Within r2SCAN, tetragonal AgPd5Ni4 in P4/mmm is found to have a net magnetic moment of 0.50 μB per atom.
Within r2SCAN, monoclinic AgSiF5 in C2/c is found to have an electron mass (along b) of 0.63 m_e, an electron mass (at 14° from [101]) of 0.64 m_e and an electron mass (at 3° from [10−1]) of 0.66 m_e.
BaZrN2 in R-3m was studied in r2SCAN (remark: doubtful: two programs disagree under PBEsol), where its energy relative to the P4/nmm structure equals 189.4 meV/atom.
Within r²SCAN+rVV10, a film of C2/c Ta6S(001) on Pmmn Cu3Ge(100) is found to have a work of separation of 4.38 J/m², a shortest distance across of 2.59 Å and a contact potential of -1.18 eV.
Within r²SCAN+rVV10, a film of P4_2/mnm MgF2(110) on Fm-3m Li2Te(110) is found to have a work of separation of 0.82 J/m², a shortest distance across of 2.07 Å and an interface dipole of -0.03 eV.
Within AM05, BaMg2LaFe in P4/mmm (-1% biaxial strain in the (001) plane) is found to have a density of states within about 0.2 eV of the Fermi level of 0.889 states/eV per atom.
amorphous Fe66B26Si8 was studied in r2SCAN (remark: a learned potential made the glass), where its density equals 6.910 g/cm³, its mean coordination equals 11.805, its mean bond length equals 2.424 Å and its formation energy equals -0.040 eV/atom.
rhombohedral IrCoSr3O6 in R-3c was studied in r2SCAN, where its net magnetic moment equals 0.36 μB per atom.
Within LC-ωPBE, orthorhombic ordered Mg0.25Cd0.75Te in Amm2 is found to have a calculated smallest direct gap of 6.556 eV.
Within r2SCAN, pyrochlore Lu2Ti2O7 in Fd-3m is found to have an energy above hull of 19 meV/atom, a cohesive energy of 7.04 eV/atom and a density of 7.41 g/cm³. Experiment gives it a density of 7290 kg/m³.
Within r²SCAN+rVV10, amorphous Al66Hf24Y10 oxide (remark: a learned potential made the glass) is found to have a harmonic heat capacity (500 K) of 0.585 J/(g K) and a harmonic heat capacity (600 K) of 0.612 J/(g K).
Sc3Te in Cmcm was studied in r2SCAN, where its shear modulus equals 40.5 GPa, its Young's modulus equals 102 GPa, its Poisson ratio equals 0.26, its density equals 4.59 g/cm³, its hydrostatic bulk modulus equals 69.4 GPa and its universal anisotropy index equals 0.31.
Rb2Cr2US6 in C2/m was studied in r²SCAN+rVV10, where its electrons per atom (filled shells, Rb 4p) equals 6.0, its band centre from the valence band top (filled shells, Rb 4p) equals -11.86 eV, its electrons per atom (filled shells, Cr 3d) equals 4.7, its band centre from the valence band top (filled shells, Cr 3d) equals -2.79 eV, its electrons per atom (filled shells, U 6d) equals 2.4 and its electrons per atom (filled shells, U 5f) equals 2.9.
Zr4ZnGa in I422 was studied in r2SCAN, where its quadrupole coupling size (Zn) equals 12.3 MHz, its highest NQR line (Zn) equals 3.70 MHz, its field gradient Vzz (Ga) equals 7.22 ×10²¹ V/m², its field gradient's asymmetry (Ga) equals 0.00, its quadrupole coupling size (Ga) equals 29.9 MHz and its highest NQR line (Ga) equals 14.9 MHz.
orthorhombic Rb2Cd3(SO4)3(OH)2·2H2O in Cmc2_1 was studied in r2SCAN, where its electrons per atom (filled shells, Rb 4p) equals 6.0, its band centre from the valence band top (filled shells, Rb 4p) equals -8.53 eV, its electrons per atom (filled shells, Cd 4d) equals 10, its band centre from the valence band top (filled shells, Cd 4d) equals -5.93 eV, its electrons per atom (filled shells, H 1s) equals 0.3 and its band centre from the valence band top (filled shells, H 1s) equals -6.66 eV.
triclinic Fe3Cr2SnP6O24 in P1 was studied in r²SCAN+U, where its states at the Fermi level per eV per atom of its element (Fe 3d) equals 0.13, its states at the Fermi level per eV per atom of its element (Cr 3d) equals 2.80, its states at the Fermi level per eV per atom of its element (Sn 5s) equals 0.005, its states at the Fermi level per eV per atom of its element (Sn 5p) equals 0.003, its states at the Fermi level per eV per atom of its element (P 3p) equals 0.015 and its states at the Fermi level per eV per atom of its element (O 2p) equals 0.052.